Simulation summary

Within r2SCAN+rVV10, C$_{5}$H$_{6}$FN$_{3}$O$_{3}$ (space group P2$_{1}$/m) is found to have an elastic constant (C44) of 0.7 GPa, an elastic constant (C55) of 17.7 GPa, an elastic constant (C66) of 2.7 GPa, an elastic constant (C15) of -12.4 GPa, an elastic constant (C25) of -1.1 GPa and an elastic constant (C35) of -15.3 GPa.
RuHfTa$_{6}$ (space group I4/mmm) was studied in PBEsol+DMFT, where its largest lasting moment of a d shell in the paramagnet equals 0.045 μB, its largest instantaneous moment of a d shell equals 1.537 μB and its mass enhancement of the quasiparticles equals 1.009.